Calculated properties

When pyrochlore Sn2Ta2O7 is calculated with optB86b-vdW, the unit-cell volume is 1211 Å³, the number of formula units Z is 8 and the volume per atom is 13.76 Å³.
When Sn2SiGe2 in #160 is calculated with PET-OMat-S (machine-learned potential), the conventional cell volume (hexagonal axes) is 838.7 Å³ and the number of formula units Z is 6.